Calculated properties

With DFT-r2SCAN, we obtain for PbV4Se8 (C2/m) an energy above the convex hull of 24 meV atom⁻¹, a cohesion energy of 4.08 eV atom⁻¹, a DOS at the Fermi level of 0.37 per eV per atom, an unrenormalized Sommerfeld coefficient γ_0 of 11.3 mJ/(mol K²), a ρ_calc of 5.48 g/cm3 and a SOC-corrected formation energy of -0.849 eV atom⁻¹.

With DFT-r2SCAN, we obtain for PuHfH4 (P4/mmm) an energy above the convex hull of 21 meV atom⁻¹, a cohesion energy of 3.72 eV atom⁻¹, a DOS at the Fermi level of 0.25 per eV per atom, an unrenormalized Sommerfeld coefficient γ_0 of 3.54 mJ/(mol K²), a ρ_calc of 11.42 g/cm3 and a SOC-corrected formation energy of -0.560 eV atom⁻¹.

Calculations on Y2Fe3CoSi4 (P-4m2) with DFT-r2SCAN yield an energy above the convex hull of 23 meV atom⁻¹, a cohesion energy of 5.16 eV atom⁻¹, a DOS at the Fermi level of 0.49 per eV per atom, an unrenormalized Sommerfeld coefficient γ_0 of 11.6 mJ/(mol K²) and a ρ_calc of 5.67 g/cm3.

Calculations on Ni4Pt7Al (P-1) with DFT-r2SCAN yield an energy above the convex hull of 81 meV atom⁻¹, a cohesion energy of 5.42 eV atom⁻¹, a DOS at the Fermi level of 0.84 per eV per atom, an unrenormalized Sommerfeld coefficient γ_0 of 23.9 mJ/(mol K²), a ρ_calc of 16.35 g/cm3 and a SOC-corrected formation energy of -0.244 eV atom⁻¹.

Calculations on NiAuAl2 (P3m1) with PBEsol+DMFT yield a Sommerfeld constant of 4.456 mJ/(mol K²).

With DFT-r2SCAN, we obtain for amorphous Co84Ta10W6 (remark: a learned potential made the glass; some cells are partly ordered) a vibrational entropy at 300 K of 3.81 k_B per atom and a phonon zero-point energy of 34.1 meV atom⁻¹.

With DFT-r2SCAN, we obtain for Zr4ON3 (Cmmm) a S_vib(50 K) of 6.4 J/(mol K), a S_vib(100 K) of 37.6 J/(mol K), a S_vib(200 K) of 107.2 J/(mol K), a S_vib(298 K) of 166.4 J/(mol K), a S_vib(600 K) of 290.4 J/(mol K) and a S_vib(1000 K) of 388.8 J/(mol K).

With PBEsol+DMFT, we obtain for TaNiAs (P-62m) a Sommerfeld constant of 3.753 mJ/(mol K²).

With PBEsol+DMFT, we obtain for La3Fe6Si2Ge (C2/m) a Sommerfeld constant of 240.7 mJ/(mol K²).

Calculations on FeAs4 (C2/m) with DFT-r2SCAN yield a heat capacity C_v at 50 K of 21.0 J/(mol K), a heat capacity C_v at 100 K of 64.0 J/(mol K), a heat capacity C_v at 200 K of 102.5 J/(mol K), a heat capacity C_v at 298 K of 114.0 J/(mol K), a heat capacity C_v at 600 K of 122.0 J/(mol K) and a heat capacity C_v at 1000 K of 123.5 J/(mol K).

With DFT-r2SCAN, we obtain for NbWMo (Fmm2) an energy above the convex hull of 48 meV atom⁻¹, a cohesion energy of 6.74 eV atom⁻¹, a DOS at the Fermi level of 0.48 per eV per atom, an unrenormalized Sommerfeld coefficient γ_0 of 3.39 mJ/(mol K²), a ρ_calc of 12.57 g/cm3 and a SOC-corrected formation energy of -0.053 eV atom⁻¹.

Calculations on Ti6Rh5Ga (Immm) with DFT-r2SCAN yield an energy above the convex hull of 65 meV atom⁻¹, a cohesion energy of 5.57 eV atom⁻¹, a DOS at the Fermi level of 0.85 per eV per atom, an unrenormalized Sommerfeld coefficient γ_0 of 24.1 mJ/(mol K²) and a ρ_calc of 8.13 g/cm3.

With r2SCAN+rVV10, we obtain for non-crystalline Ti0.91Si0.09O2 (remark: a learned potential made the glass) a vibrational entropy at 300 K of 1.98 k_B per atom and a phonon zero-point energy of 77.7 meV atom⁻¹.

Calculations on NiPd2Se4 (C2/m) with DFT-r2SCAN yield an energy above the convex hull of 69 meV atom⁻¹, a cohesion energy of 3.58 eV atom⁻¹, a DOS at the Fermi level of 0.49 per eV per atom, an unrenormalized Sommerfeld coefficient γ_0 of 8.05 mJ/(mol K²) and a ρ_calc of 7.58 g/cm3.

Calculations on thiospinel CuTi2S4 (Fd-3m) with DFT-r2SCAN yield a S_vib(50 K) of 13.3 J/(mol K), a S_vib(100 K) of 51.8 J/(mol K), a S_vib(200 K) of 129.5 J/(mol K), a S_vib(298 K) of 189.0 J/(mol K), a S_vib(600 K) of 303.8 J/(mol K) and a S_vib(1000 K) of 391.3 J/(mol K).

Calculations on MnCoSb2 (Pmma) with DFT-r2SCAN yield an energy above the convex hull of 106 meV atom⁻¹, a cohesion energy of 3.34 eV atom⁻¹, a DOS at the Fermi level of 0.47 per eV per atom, an unrenormalized Sommerfeld coefficient γ_0 of 4.48 mJ/(mol K²), a ρ_calc of 7.81 g/cm3 and a SOC-corrected formation energy of -0.073 eV atom⁻¹.

Calculations on SrCa2Zn2In2 (R-3m) with DFT-r2SCAN yield an energy above the convex hull of 52 meV atom⁻¹, a cohesion energy of 2.37 eV atom⁻¹, a DOS at the Fermi level of 0.33 per eV per atom, an unrenormalized Sommerfeld coefficient γ_0 of 5.46 mJ/(mol K²) and a ρ_calc of 4.42 g/cm3.

With DFT-r2SCAN, we obtain for ScSe (P63/mmc) an energy above the convex hull of 26 meV atom⁻¹, a cohesion energy of 5.09 eV atom⁻¹, a DOS at the Fermi level of 0.58 per eV per atom, an unrenormalized Sommerfeld coefficient γ_0 of 2.76 mJ/(mol K²) and a ρ_calc of 4.98 g/cm3.

With PBEsol+DMFT, we obtain for the (110) HfNbMn2 surface (Fm-3m) (slab thickness = 8.7 Å) a Sommerfeld constant of 25.204 mJ/(mol K²).

With r2SCAN+rVV10, we obtain for Na2AgCuBr6 (P1) an energy above the convex hull of 47 meV atom⁻¹, a cohesion energy of 2.74 eV atom⁻¹, a DOS at the Fermi level of 0.20 per eV per atom, an unrenormalized Sommerfeld coefficient γ_0 of 4.7 mJ/(mol K²) and a ρ_calc of 4.40 g/cm3.

With DFT-r2SCAN, we obtain for kesterite-type Ag2ZnGeSe4 a heat capacity C_v at 50 K of 84.8 J/(mol K), a heat capacity C_v at 100 K of 143.2 J/(mol K), a heat capacity C_v at 200 K of 180.8 J/(mol K), a heat capacity C_v at 298 K of 190.4 J/(mol K), a heat capacity C_v at 600 K of 197.6 J/(mol K) and a heat capacity C_v at 1000 K of 198.4 J/(mol K).

Calculations on CaY3Bi4 (P2/c) with r2SCAN+rVV10 yield an energy above the convex hull of 31 meV atom⁻¹, a cohesion energy of 4.24 eV atom⁻¹, a DOS at the Fermi level of 0.31 per eV per atom, an unrenormalized Sommerfeld coefficient γ_0 of 5.84 mJ/(mol K²), a ρ_calc of 7.48 g/cm3 and a SOC-corrected formation energy of -1.065 eV atom⁻¹.

Calculations on Ba2Ag5Zn5 (Pmmm) with DFT-r2SCAN yield an energy above the convex hull of 61 meV atom⁻¹, a cohesion energy of 2.32 eV atom⁻¹, a DOS at the Fermi level of 0.44 per eV per atom, an unrenormalized Sommerfeld coefficient γ_0 of 12.4 mJ/(mol K²) and a ρ_calc of 7.40 g/cm3.

Calculations on ScW2Mn9 (C2) with DFT-r2SCAN yield an energy above the convex hull of 161 meV atom⁻¹, a cohesion energy of 3.96 eV atom⁻¹, a DOS at the Fermi level of 0.71 per eV per atom, an unrenormalized Sommerfeld coefficient γ_0 of 20.2 mJ/(mol K²), a ρ_calc of 8.70 g/cm3 and a SOC-corrected formation energy of 0.125 eV atom⁻¹.

Calculations on LaRuFeSi2 (I-4m2) with PBEsol+DMFT yield a Sommerfeld constant of 8.385 mJ/(mol K²).

Calculations on Rb2Sb3Te6 (C2/m) with a learned potential, harmonic, on a structure that the potential relaxed and DFT didn't yield an ω_upper/ω_lower of the lowest phonon gap (MLIP, 1 if none) of 1, a zero-point energy from a machine-learned potential of 15.7 meV atom⁻¹ and a vibrational entropy at 298 K from a machine-learning potential of 551 J/(mol K).

With PET-MAD, harmonic, at constant volume, on a structure that the potential relaxed and DFT didn't, we obtain for IrV2O7 (C2/c) a harmonic heat capacity at 298 K by a learned potential of 182 J/(mol K).

With DFT-r2SCAN, we obtain for LaYCo2Si4 (Pm) an energy above the convex hull of 30 meV atom⁻¹, a cohesion energy of 5.23 eV atom⁻¹, a DOS at the Fermi level of 0.40 per eV per atom, an unrenormalized Sommerfeld coefficient γ_0 of 7.44 mJ/(mol K²) and a ρ_calc of 5.59 g/cm3.

With PBEsol+DMFT, we obtain for the (11-20) LaCo2 surface (P6/mmm) (slab thickness = 7.8 Å) a Sommerfeld constant of 34.92 mJ/(mol K²).

Calculations on LaPt2Ag2 (I4/mmm) with DFT-r2SCAN yield an energy above the convex hull of 84 meV atom⁻¹, a cohesion energy of 4.82 eV atom⁻¹, a DOS at the Fermi level of 0.43 per eV per atom, an unrenormalized Sommerfeld coefficient γ_0 of 5.10 mJ/(mol K²), a ρ_calc of 11.86 g/cm3 and a SOC-corrected formation energy of -0.582 eV atom⁻¹.

With r2SCAN+rVV10, we obtain for PtF4 (P2/c) a heat capacity C_v at 50 K of 23.5 J/(mol K), a heat capacity C_v at 100 K of 48.5 J/(mol K), a heat capacity C_v at 200 K of 81.0 J/(mol K), a heat capacity C_v at 298 K of 98.5 J/(mol K), a heat capacity C_v at 600 K of 116.5 J/(mol K) and a heat capacity C_v at 1000 K of 121.5 J/(mol K).

With DFT-r2SCAN, we obtain for HfP2 (Pnma) an energy above the convex hull of 6 meV atom⁻¹, a cohesion energy of 5.39 eV atom⁻¹, a DOS at the Fermi level of 0.11 per eV per atom, an unrenormalized Sommerfeld coefficient γ_0 of 0.81 mJ/(mol K²), a ρ_calc of 8.11 g/cm3 and a SOC-corrected formation energy of -1.009 eV atom⁻¹. In experiments on HfP2 (Pnma), the density is 8.165 g/cm³ (X-ray).